First-principles data

Within hybrid DFT (HSE06), HgBeSe$_2$ (space group I$\bar{4}$2d) is found to have a calculated electronic band gap of 1.9 eV.
Cr$_3$Ni$_2$Rh$_3$ (space group Immm) was studied in DFT (r2SCAN), where its elastic stiffness C11 equals 286 GPa, its elastic stiffness C12 equals 156 GPa, its elastic stiffness C13 equals 155 GPa, its elastic stiffness C22 equals 282 GPa, its elastic stiffness C23 equals 141 GPa and its elastic stiffness C33 equals 295 GPa.
Within DFT (r2SCAN), Ca2Rh2Tl3 (space group C2/m) is found to have a σ$_{abs}$/V for a small spherical nanoparticle in water at λ = 400–700 nm of 18 μm²/μm³ and a σ$_{abs}$/V for a small spherical nanoparticle in water at λ = 700–1350 nm of 5.9 μm²/μm³.
LaMg$_2$H$_7$ (space group P4$_1$2$_1$2) was studied in DFT (r2SCAN), where its maximum Pockels coefficient r$_{max}$ equals 0.27 pm/V, its maximum n³r equals 3.52 pm/V and its largest n³r divided by the dielectric constant along the field equals 0.23 pm/V.
Within DFT (r2SCAN), Zr$_6$In$_2$C (space group P4/mmm) is found to have an EFG V$_{zz}$ (In) of -0.23 ×10²¹ V/m², an In-site field-gradient asymmetry parameter of 0.00, a magnitude of the In quadrupole coupling constant of 4.29 MHz, a highest pure quadrupole resonance frequency of indium of 0.716 MHz, an EFG V$_{zz}$ (C) of 0.23 ×10²¹ V/m² and a C-site field-gradient asymmetry parameter of 0.00.
HgMg$_5$S$_4$Te$_2$ (space group R3) was studied in hybrid DFT (HSE06) (remark: without LO-TO splitting), where its highest phonon wavenumber at q = 0 (without LO–TO splitting) equals 349 cm^-1.
K$_{2}$RbSeF (space group Pna2$_{1}$) was studied in DFT (r2SCAN), where its formation energy per atom equals -1.9 eV per atom.
Hg5SeTe4 (space group I-4) was studied in DFT (r2SCAN) (remark: doubtful), where its c-axis component of the lattice thermal conductivity tensor at 300 K equals 0.721 W m-1 K-1. Measurements on HgTe0.8Se0.2 (alloy, zincblende, F-43m) find a thermal conductivity of 0.66 W/(m K) (polycrystal, 293 K, lattice part).
molybdic oxide (space group P6$_3$/m) was studied in DFT (r2SCAN), where its specific heat c$_v$ at 298 K equals 0.499 J g⁻¹ K⁻¹.
A Se vacancy in NbSe$_2$Cl$_2$ (space group P$\bar{1}$) (site 2i at 0.27 0.45 0.15, in the growth that favours it most) was studied in r2SCAN+rVV10 with HSE06 band edges (remark: further charges may be stable), where its E$_{form}$ at the VBM (q = 0) equals 0.26 eV.
Within DFT-PBEsol, Cu$_2$ScInW$_4$O$_{16}$ (space group C2) (remark: doubtful) is found to have an average high-frequency dielectric constant of 8.761 and a static refractive index n(0) averaged over directions of 2.960.
Within DFT (r2SCAN), MgSiAsP (space group Cc) is found to have a highest polar LO phonon frequency of 498 cm^-1.